Computed values

## Al$_5$Cu$_3$Ca$_2$ (Ibam)
r2SCAN meta-GGA results
real permittivity ε′ at 633 nm: -11
ε″(633 nm): 12

## BaMgIrIn2 (P4/mmm)
r2SCAN meta-GGA results
real permittivity ε′ at 633 nm: 11
ε″(633 nm): 16